Computed values

Task: estimate the r²SCAN result for a dilute Ir solute in FeSi2 (P4/mmm).
Answer: solution enthalpy ΔH_sol of iridium -0.54 eV, ΔH_sol(Ir) at saturation 1.24 eV and change in supercell volume due to one Ir atom 9.3 Å^3